Calculated properties

r²SCAN+rVV10 gives Fr₅O₆At [#12] an atomic volume of 25 Å³ per atom.

r²SCAN+rVV10 predicts that trigonal TiTe₂(0001) on a cubic LiI(111) substrate has a minimum distance across the interface d_min of 2.97 angstrom and an interface dipole of -0.0359 eV.

HSE06 hybrid DFT predicts that Cs₂SrMnI₂Br₄ [#139] has a computed energy band gap of 4.4 eV.

HSE06 hybrid DFT gives conduction electrons in NdSeF [#129] a peak τ-scaled power factor σS²/τ at 300 K of 3.1 ×10¹⁰ W/(m K² s), a peak τ-scaled power factor σS²/τ at 600 K of 8.6 ×10¹⁰ W/(m K² s) and a peak τ-scaled power factor σS²/τ at 900 K of 16 ×10¹⁰ W/(m K² s).

r2SCAN meta-GGA predicts that LaZn₂Al₄ [#65] has an optical reflectivity R at 450 nm of 68 %, an optical reflectivity R at 550 nm of 70 %, an optical reflectivity R at 633 nm of 72 % and an optical reflectivity R at 650 nm of 72 %.

r2SCAN meta-GGA predicts that YRhSi [P4/nmm] has a N(E_F) of 0.42 per eV per atom.

r²SCAN+rVV10 gives Sn3BiAs4 [Cmmm] a shortest Sn–As bond length of 2.84 angstrom and a shortest Bi–As bond length of 2.94 angstrom.

r2SCAN meta-GGA gives Ir-193 Moessbauer spectrometry of TiIrZn₂ [#59] an iridium isomer shift referenced to metallic iridium of 0.81 mm/s.